Pr4NdN5 in I4 by DFT-HSE06 (remark: 4f levels left out) -> theoretical electronic band gap 0.7 eV
FrK2Ag3As2 in R-3m, rhombohedral by r²SCAN+rVV10 -> As 4p orbital occupancy per atom 4.4, occupied As 4p band centre relative to the VBM -1.43 eV